Compound  Symmetry  System  Theory  Remark  Result
trigonal Rb₃LuB₂O₆  P3̄m1  -  HSE06  -  calculated band gap Eg 4.3 eV
trigonal CrScTeO₆  P3̄1c  at 600 kelvin  r2SCAN+U  -  lattice thermal conductivity (kL) 6.5 W/(m·K); isotopically pure lattice thermal conductivity 6.6 W/(m·K); polycrystalline lattice thermal conductivity (100 nm grain size) 4.8 W/(m·K); thermal diffusivity due to phonons 1.9 mm²/s; isochoric heat capacity Cv 3.37 MJ/(m³ K); anharmonic phonon linewidth as a percentage of phonon frequency (weighted by heat capacity) 2.0
Cu3Ag  Pmmm  -  r2SCAN  metallic, and in good metals electrons carry most of the heat  electronic thermal conductivity from the Wiedemann–Franz law at 300 K 320 W/(m·K); K/μ 3.64; longitudinal sound velocity 4.49 km s⁻¹; vt 2.01 km s⁻¹; Debye-averaged speed of sound 2.27 km s⁻¹; Debye temperature 288 K; lower limit of lattice thermal conductivity 0.86 W/(m·K)
(101) tetragonal Mn₂CrGeC surface  I4/mcm  outermost layer Mn, subsurface CrGe, Mn and C and, on the other side, outermost layer C, subsurface Mn  r2SCAN  -  averaged surface energy E_surf 1.79 J/m²; mean direction-averaged surface stress (tensile positive) 0.2 N/m